crystal	space group	method	remark	net magnetic moment [μB/formula unit]
VPtTe4	P2/m	LAK	other calculations of this phase find no net moment	1.79